Calculated properties

| crystal | symmetry | case | functional | result |
|---|---|---|---|---|
| zirconium niobium nickel germanide ZrNbNi2Ge4 | #99 | - | PBEsol+DMFT | maximum long-time d-shell magnetic moment in the paramagnetic phase 0.159 Bohr magnetons; instantaneous d-shell moment (maximum over sites) 1.735 Bohr magnetons; quasiparticle mass renormalisation 1.298 |
| CaCo2SiP | #107 | neutral point defect V_{Si}, calculated in a cell of 25 atoms | PBEsol+DMFT | maximum long-time d-shell magnetic moment in the paramagnetic phase 0.164 Bohr magnetons; instantaneous d-shell moment (maximum over sites) 1.368 Bohr magnetons |
| TiCo2Zn3 | Cmmm | on the lattice of MnCo2Zn3 | PBEsol+DMFT | maximum long-time d-shell magnetic moment in the paramagnetic phase 0.317 Bohr magnetons; instantaneous d-shell moment (maximum over sites) 1.691 Bohr magnetons; quasiparticle mass renormalisation 1.465 |
| strontium manganese rhodium germanide SrMnRhGe2 | - | slab model of the (100) surface, with a thickness of about 8 Å | PBEsol+DMFT | maximum long-time d-shell magnetic moment in the paramagnetic phase 3.436 Bohr magnetons; instantaneous d-shell moment (maximum over sites) 3.587 Bohr magnetons |
| tungsten platinum nickel germanide WPtNi2Ge2 | #99 | - | PBEsol+DMFT | maximum long-time d-shell magnetic moment in the paramagnetic phase 0.071 Bohr magnetons; instantaneous d-shell moment (maximum over sites) 0.981 Bohr magnetons; quasiparticle mass renormalisation 1.140 |
| rubidium palladium platinum oxide Rb2PdPtO4 | #38 | biaxially strained by -2.4% in the (100) plane | PBEsol+DMFT | maximum long-time d-shell magnetic moment in the paramagnetic phase 0.065 Bohr magnetons; instantaneous d-shell moment (maximum over sites) 0.911 Bohr magnetons; quasiparticle mass renormalisation 1.009 |
| PdAu intermetallic | #221 | - | PBEsol+DMFT | maximum long-time d-shell magnetic moment in the paramagnetic phase 0.042 Bohr magnetons; instantaneous d-shell moment (maximum over sites) 0.648 Bohr magnetons; quasiparticle mass renormalisation 1.055 |
| Nb5Ni | Cmmm | - | PBEsol+DMFT | maximum long-time d-shell magnetic moment in the paramagnetic phase 0.143 Bohr magnetons; instantaneous d-shell moment (maximum over sites) 1.752 Bohr magnetons; quasiparticle mass renormalisation 1.172 |
| VSSe | Cm | on the lattice of MoSSe | PBEsol+DMFT | maximum long-time d-shell magnetic moment in the paramagnetic phase 0.527 Bohr magnetons; instantaneous d-shell moment (maximum over sites) 1.845 Bohr magnetons; quasiparticle mass renormalisation 1.527 |
| CoSe2 (cobalt diselenide) | #164 | freestanding sheet, 3-layer | PBEsol+DMFT | maximum long-time d-shell magnetic moment in the paramagnetic phase 0.144 Bohr magnetons; instantaneous d-shell moment (maximum over sites) 1.363 Bohr magnetons; quasiparticle mass renormalisation 1.203 |
| zirconium titanium platinum silicide ZrTiPt2Si2 | #115 | - | PBEsol+DMFT | maximum long-time d-shell magnetic moment in the paramagnetic phase 0.000 Bohr magnetons; instantaneous d-shell moment (maximum over sites) 1.566 Bohr magnetons |
| Tl2CuCl2Br2 | I4/mmm | -1% biaxial strain in the (110) plane | PBEsol+DMFT | maximum long-time d-shell magnetic moment in the paramagnetic phase 0.015 Bohr magnetons; instantaneous d-shell moment (maximum over sites) 0.206 Bohr magnetons; quasiparticle mass renormalisation 1.000 |